compound & symmetry & case & experimental value & theory & remark & result \\
\hline
chalcopyrite zinc tin nitride & - & - & - & r²SCAN & - & distance to the next valence band 0.00 eV \\
2H-aluminum nitride & - & beryllium–sulfur complex (Be_{Al}–S_{N}) & - & PBE0 & at or just beyond a band edge in HSE06 & transition level above valence band (0/-1) 6.15 eV; transition level below conduction band (0/-1) 0.18 eV \\
HAsTeO5 & P2_1/c & - & - & r2SCAN+rVV10 & - & electrons per atom (filled shells, H 1s) 0.3; band centre from the valence band top (filled shells, H 1s) -7.15 eV; electrons per atom (filled shells, As 4s) 0.5; band centre from the valence band top (filled shells, As 4s) -9.29 eV; electrons per atom (filled shells, As 4p) 1.2; band centre from the valence band top (filled shells, As 4p) -5.28 eV \\
tetragonal PdSe(100) on top of cubic AlP(111)A & - & - & - & r2SCAN+rVV10 & - & work of separation 1.64 J/m²; shortest distance across 2.24 Å; interface dipole 0.139 eV \\
IrMn3 & Pm-3m & - & band gap = 0 eV (L12 (AuCu3 type), metallic, no gap) & MN12-SX & - & calculated band gap 0.00 eV \\
BaIn2Se2S2 & Cccm & - & - & r2SCAN+rVV10 & - & bulk over shear modulus 1.80; longitudinal sound speed 3.48 km/s; transverse sound speed 1.97 km/s; mean sound speed 2.19 km/s; Debye temperature 211 K; minimum lattice thermal conductivity 0.43 W/(m K) \\
GaMn2ZnO6 & P1 & T = 600 K & - & r2SCAN+U & - & lattice thermal conductivity (a) 4.5 W/(m K); lattice thermal conductivity (b) 4.6 W/(m K); lattice thermal conductivity (c) 4.2 W/(m K) \\
Tl2H2Se & C2/m & - & - & r2SCAN+rVV10 & - & electrons per atom (filled shells, Tl 6s) 1.8; band centre from the valence band top (filled shells, Tl 6s) -4.83 eV; electrons per atom (filled shells, Tl 6p) 1.0; electrons per atom (filled shells, H 1s) 1.0; band centre from the valence band top (filled shells, H 1s) -6.72 eV; electrons per atom (filled shells, Se 4p) 4.5 \\
Pd2Cu & P63/mmc & - & - & r²SCAN & - & states at the Fermi level per eV per atom of its element (Pd 4d) 1.29; states at the Fermi level per eV per atom of its element (Cu 3d) 0.60 \\
Ga6NiSr & P4/mmm & - & - & r²SCAN & - & bulk modulus 76 GPa \\
Ca2Sr3Ba4 & C2/m & - & - & PBEsol & - & formation energy 0.02 eV per atom \\
GaScSr2O5 & Ima2 & strontium antisite on the scandium site & - & r2SCAN with HSE06 band edges & further charges may be stable & zero phonon line (electron capture at charge 0) 3.42 eV; relaxation energy (electron capture at charge 0) 1.53 eV; mean phonon energy (electron capture at charge 0) 54 meV; lower bound on the Huang Rhys factor (electron capture at charge 0) 28.5; classical barrier to nonradiative capture (electron capture at charge 0) 0.58 eV; emission peak if radiative (electron capture at charge 0) 1.89 eV \\
Al2In3P4Sb & R3m & - & - & HSE06 & - & formation energy -0.36 eV per atom \\
Rh3NiY2As4 & P-4m2 & - & - & r²SCAN & - & field gradient Vzz (Y) 1.76 ×10²¹ V/m²; field gradient's asymmetry (Y) 0.46; field gradient Vzz (Ni) -3.67 ×10²¹ V/m²; field gradient's asymmetry (Ni) 0.00; quadrupole coupling size (Ni) 14.4 MHz; highest NQR line (Ni) 7.19 MHz \\
β-strontium hafnium sulfide & - & - & - & r2SCAN with spin–orbit coupling & - & undoped conductivity over relaxation time (a, 900 K) 0.00019 ×10¹⁸ per Ω m s; undoped conductivity over relaxation time (b, 900 K) 0.00024 ×10¹⁸ per Ω m s; undoped conductivity over relaxation time (c, 900 K) 0.00017 ×10¹⁸ per Ω m s \\
Al3Au4CuSr2 & P-4m2 & - & - & r²SCAN & - & shear modulus 18.9 GPa; Young's modulus 52.8 GPa; Poisson ratio 0.39; density 8.74 g/cm³; hydrostatic bulk modulus 81.6 GPa; universal anisotropy index 1.0 \\